- monoclinic Ca5SrS6 (space group C2/m), electrons as charge carriers: HSE06+SOC thermoelectric power at 900 K and a carrier density of 1e+18 cm⁻³ -637 μV/K, thermoelectric power at 900 K and a carrier density of 1e+19 cm⁻³ -440 μV/K, thermoelectric power at 900 K and a carrier density of 1e+20 cm⁻³ -246 μV/K, thermoelectric power at 900 K and a carrier density of 1e+21 cm⁻³ -81 μV/K